Calculated properties

Ti on Al's site in kyanite (Al2SiO5) [P-1] (site 2i at 0.45 0.7 0.7) was studied in r²SCAN with HSE06 band edges, where its (+/0) donor level above the valence band equals 3.88 eV, its (+/0) donor level below the conduction band equals 3.81 eV, its (0/−) acceptor level above the valence band equals 6.19 eV and its (0/−) acceptor level below the conduction band equals 1.51 eV.